Simulation summary

According to GGA-PBE, YAuGe (P63mc, No. 186) has a cell volume V of 127.4 Å³ and a number of formula units Z of 2.
At the PET-OMat-S (machine-learned potential) level, Sn2Ge5C (R3m, No. 160) shows a volume of the unit cell (hexagonal axes, 24 atoms) of 560.5 Å³ and a volume per atom of 23.35 Å³.
At the r2SCAN-L level, Heusler Ni2TiGa (Fm-3m, No. 225) shows a cell volume V of 201.6 Å³ and a number of formula units Z of 4.
At the GFN1-xTB (tight binding) level, ZB gallium monoarsenide shows a cell volume (8 atoms) of 192.6 Å³.
According to PBE+D3(BJ), ZnTe (F-43m) has a unit cell volume (Z = 4) of 225.4 Å³ and a volume per atom of 28.18 Å³.
At the GGA-PBEsol level, Y3Hg2Ga (P4/mmm) shows a volume of the conventional unit cell of 142.6 Å³, a number of formula units Z of 1 and a volume per atom of 23.76 Å³.
According to MS1, CdZnS2 (P-4m2, No. 115) has a cell volume of 90.37 Å³, a number of formula units Z of 1 and a volume per atom of 22.59 Å³.
At the r2SCAN meta-GGA level, Mg6Co2Ag (P-3m1, No. 164) shows a cell volume V (Z = 1) of 161.2 Å³ and a volume per atom of 17.91 Å³.
According to GGA-PBEsol, Mg3CdHfO6 (R3m, No. 160) has a cell volume V (hexagonal axes, 33 atoms) of 432.7 Å³.
At the GGA-PBE level, Lu2Co5RuB4 (Cmmm, No. 65) shows a unit cell volume of 266.8 Å³, a number of atoms in the cell of 24 and a volume per atom of 11.12 Å³.
According to r2SCAN+rVV10, TlSnGaF6 (P3, No. 143) has a cell volume V of 138.6 Å³ and a number of formula units Z of 1.
At the r2SCAN+rVV10 level, KFeP (P4/nmm) shows a cell volume of 157.0 Å³ and a number of atoms in the cell of 6.
At the HSE06 hybrid DFT level, Y3Mn3Zn2N2 (R-3m, No. 166) shows a cell volume (hexagonal axes) of 1064 Å³ and a number of atoms in the cell of 60.
According to HISS, Sc2GeTe (P63/mmc, No. 194) has a volume of the conventional unit cell (Z = 2) of 186.6 Å³.
According to HSE06 hybrid DFT, Lu6TeO12 (R-3) has a unit cell volume (hexagonal axes, 57 atoms) of 736.5 Å³.
According to GGA-PBE, LuFe10Si2 (Immm, No. 71) has a unit cell volume (26 atoms) of 323.4 Å³ and a volume per atom of 12.44 Å³.
At the r2SCAN+rVV10 level, Mo5NiP2 (C2) shows a volume of the unit cell of 445.8 Å³ and a number of atoms in the cell of 32.
According to optB86b-vdW, NaLi5MgTe4 (C2/c, No. 15) has a unit cell volume of 1160 Å³, a number of atoms in the cell of 44 and a volume per atom of 26.37 Å³.
According to GGA-PBEsol, AgHg2GaSeS3 (Cm, No. 8) has a unit cell volume of 382.2 Å³ and a number of atoms in the cell of 16.
At the GFN1-xTB (tight binding) level, Nb7Pb (I4/mmm, No. 139) shows a cell volume V (16 atoms) of 314.8 Å³.
According to GGA-PBEsol, Sr4V2O4(Se2O5)(SeO3)4 (Fdd2, No. 43) has a unit-cell volume (Z = 8) of 3920 Å³.
At the r2SCANh level, BaHSeBr (P63mc, No. 186) shows a unit cell volume (8 atoms) of 245.6 Å³ and a volume per atom of 30.71 Å³.
At the r2SCANh level, Sr16W7PoO40 (P1) shows a conventional cell volume of 889.6 Å³ and a number of atoms in the cell of 64.
At the GGA-PBEsol level, ordered Si0.5Ge0.5C (Cm, No. 8) shows a unit-cell volume of 354.8 Å³ and a number of atoms in the cell of 32.